Calculated properties

Compound, Symmetry, System, Functional, Result
lanthanum silver nitride (La3AgN), Cmcm, -, r2SCAN+rVV10, unscreened plasma energy of free electrons 2.75 eV; least unscreened plasma energy over polarisations 2.28 eV; lowest plasmon 11.25 eV; plasmonic quality −ε1/ε2 at 633 nm 0.52; sunlight absorbed by an opaque piece 42 %; daylight through a 10 nm film 40 %
Ni6 Se1 Sn1 Te1, I4mm, -, r2SCAN, bulk modulus 129 GPa
Fe5Ga, C2/m, spins ferromagnetic, r2SCAN+rVV10, magnetic moment 2.10 μB per atom
B3 Ba3 O9 Y1, R-3, at 600 kelvin, r2SCAN, lattice thermal conductivity within one 100 nm grain (a) 0.89 W/(m K); lattice thermal conductivity within one 100 nm grain (b) 0.89 W/(m K); lattice thermal conductivity within one 100 nm grain (c) 1.1 W/(m K)